r2SCAN with HSE06 band edges gives a nitrogen vacancy defect (VN) in Al7BN8 in Cm (Wyckoff site 2a, x = 0.42, y = 0, z = 0.67) a trap level Et − Ev (0/1-) of 4.55 eV and a trap depth Ec − Et (0/1-) of 0.54 eV.

r2SCAN with HSE06 band edges gives interstitial argon (Ar_i) in 4H-CSi a trap level Et − Ev (2+/1+) of 1.43 eV, a trap depth Ec − Et (2+/1+) of 1.72 eV, a trap level Et − Ev (1+/0) of 1.88 eV and a trap depth Ec − Et (1+/0) of 1.26 eV.

PBE0 gives the carbon-tungsten pair (CO–WIn) in bixbyite In2O3 (remark: C_O–W_In(+6) has rearranged away from the named sites; the host may rearrange around C_O–W_In(+6); C_O–W_In(+6) may not be converged; C_O–W_In(+5) has rearranged away from the named sites; the host may rearrange around C_O–W_In(+5); C_O–W_In(+5) may not be converged; a level of C_O–W_In may be missing) a trap level Et − Ev (6+/5+) of 1.50 eV.

r2SCAN with HSE06 band edges predicts that a nitrogen-on-silicon antisite (NSi) in CN4Si2 in Aea2 has a trap level Et − Ev (2-/3-) of 4.33 eV and a trap depth Ec − Et (2-/3-) of 1.44 eV.

r2SCAN with HSE06 band edges predicts that a boron vacancy defect (VB) in B5O12Tm3 in Pmna (Wyckoff position 8i (0.2, 0.47, 0.15)) (remark: 4f levels left out) has a trap level Et − Ev (2-/3-) of 2.63 eV and a trap depth Ec − Et (2-/3-) of 4.54 eV.

HSE06 gives a lithium substitutional on magnesium (LiMg) in ordered CaMgGe0.5Si0.5 in P4mm a trap level Et − Ev (0/1-) of 0.01 eV and a trap depth Ec − Et (0/1-) of 0.48 eV.

r2SCAN with HSE06 band edges predicts that a praseodymium substitutional on barium (PrBa) in BBa2BrO3 in P-3m1 (2d position, fractional coordinates 1/3, 2/3, 0.07) (remark: further charges may be stable; 4f levels left out) has a trap level Et − Ev (1+/0) of 4.28 eV.

r2SCAN+rVV10 with HSE06 band edges gives an indium substitutional on cadmium (InCd) in ordered Hg0.5Cd0.5Te in P3m1 a trap level Et − Ev (1+/0) of 0.61 eV and a trap depth Ec − Et (1+/0) of 0.00 eV.

r2SCAN+rVV10 with HSE06 band edges gives an antimony-on-sulfur antisite (SbS) in stibnite S3Sb2 in Pnma (4c lattice site at (0.38, 0.25, 0.56) in reduced coordinates) a trap level Et − Ev (3+/1+) of 0.68 eV, a trap depth Ec − Et (3+/1+) of 1.15 eV, a trap level Et − Ev (1+/1-) of 1.02 eV and a trap depth Ec − Et (1+/1-) of 0.80 eV.

HSE06 gives interstitial H in Te2SO7 in Pmn21 (remark: The perfect crystal gains by a distortion that a defect or a carrier set off in another calculation, so it is probably unstable at 0 K, and these numbers are for the undistorted form) a trap level Et − Ev (1+/1-) of 3.06 eV and a trap depth Ec − Et (1+/1-) of 1.39 eV.

HSE06 gives a thorium interstitial (Th_i) in OSeTh in P4/nmm a trap level Et − Ev (4+/3+) of 1.25 eV, a trap depth Ec − Et (4+/3+) of 0.36 eV, a trap level Et − Ev (3+/2+) of 1.52 eV and a trap depth Ec − Et (3+/2+) of 0.09 eV.

r2SCAN with HSE06 band edges gives a nitrogen substitutional on oxygen (NO) in trirutile O6Ta2Zn (crystallographic site 4f, (x, y, z) = (0.31, 0.31, 0)) a trap level Et − Ev (1+/0) of 0.98 eV, a trap depth Ec − Et (1+/0) of 3.49 eV, a trap level Et − Ev (0/1-) of 1.45 eV and a trap depth Ec − Et (0/1-) of 3.02 eV.

HSE06 gives an aluminum substitutional on silicon (AlSi) in ordered HgGe0.5Si0.5As2 in I-4 a trap level Et − Ev (0/1-) of 0.04 eV and a trap depth Ec − Et (0/1-) of 0.05 eV.

HSE06 predicts that a nitrogen substitutional on oxygen (NO) in C2Cs2O4 in P21/c (4e (0.23, 0.05, 0.33)) has a trap level Et − Ev (1+/0) of 3.02 eV, a trap depth Ec − Et (1+/0) of 2.89 eV, a trap level Et − Ev (0/1-) of 3.11 eV and a trap depth Ec − Et (0/1-) of 2.80 eV.

HSE06 gives an aluminum substitutional on carbon (AlC) in C2Cs2Pt in P-3m1 a trap level Et − Ev (1+/0) of 0.16 eV, a trap depth Ec − Et (1+/0) of 1.77 eV, a trap level Et − Ev (0/1-) of 1.34 eV and a trap depth Ec − Et (0/1-) of 0.59 eV.

DD-RSH-CAM gives As on Al's site in In3AlAs4 in P-43m a trap level Et − Ev (2+/1+) of 0.56 eV, a trap depth Ec − Et (2+/1+) of 0.59 eV, a trap level Et − Ev (1+/0) of 0.89 eV and a trap depth Ec − Et (1+/0) of 0.26 eV.

DD-RSH-CAM predicts that interstitial H in La2Pd2O5 in P42/m has a trap level Et − Ev (1+/0) of 2.69 eV, a trap depth Ec − Et (1+/0) of 1.07 eV, a trap level Et − Ev (0/1-) of 2.97 eV and a trap depth Ec − Et (0/1-) of 0.79 eV.

r2SCAN with HSE06 band edges predicts that Se vacancy in Mg6Se5S in C2/m (site 4g at 0 0.33 0) (remark: further charges may be stable) has a trap level Et − Ev (2+/1+) of 2.13 eV, a trap depth Ec − Et (2+/1+) of 0.65 eV, a trap level Et − Ev (1+/0) of 2.31 eV and a trap depth Ec − Et (1+/0) of 0.47 eV.

r2SCAN with HSE06 band edges predicts that a silicon substitutional on vanadium (Si_V) in zircon-type O4ScV in I41/amd (remark: further charges may be stable) has a trap level Et − Ev (0/1-) of 1.06 eV and a trap depth Ec − Et (0/1-) of 3.10 eV.

HSE06 gives a sulfur substitutional on oxygen (SO) in ordered Hf0.5Zr0.5O2 in P21 (Wyckoff site 2a, x = 0.43, y = 0.14, z = 0.37) (remark: further charges may be stable) a trap level Et − Ev (1-/2-) of 5.43 eV and a trap depth Ec − Et (1-/2-) of 0.30 eV.

r2SCAN with HSE06 band edges gives an iron substitutional on barium (FeBa) in Ba2HN in R-3m (remark: further charges may be stable) a trap level Et − Ev (3+/1+) of 1.17 eV and a trap depth Ec − Et (3+/1+) of 0.81 eV.

r2SCAN with HSE06 band edges gives a nitrogen substitutional on oxygen (NO) in Al4O8Si in C2/m (Wyckoff position 4i (0.36, 0, 0.54)) a trap level Et − Ev (0/1-) of 2.06 eV and a trap depth Ec − Et (0/1-) of 4.57 eV.

r2SCAN with HSE06 band edges predicts that a copper-on-lanthanum antisite (CuLa) in CuLaS2 in P21/c has a trap level Et − Ev (1-/2-) of 1.01 eV and a trap depth Ec − Et (1-/2-) of 1.19 eV.

HSE06 predicts that a magnesium vacancy defect (VMg) in CsH3Mg in R-3m (6c lattice site at (0, 0, 0.38) in reduced coordinates) has a trap level Et − Ev (2+/0) of 1.76 eV, a trap depth Ec − Et (2+/0) of 1.92 eV, a trap level Et − Ev (0/2-) of 2.78 eV and a trap depth Ec − Et (0/2-) of 0.90 eV.